Simulation summary

| Crystal | Space group | Theory | Result |
|---|---|---|---|
| trigonal In3Te2Se2 | P-3m1 | optB86b-vdW | net spin moment 0.0 μB/atom |
| tetragonal IrCuBe2 | P4/mmm | phonons alone in r2SCAN, at 300 K | electronic mean free path ℓ at room temperature calculated with r²SCAN 18.3 nm |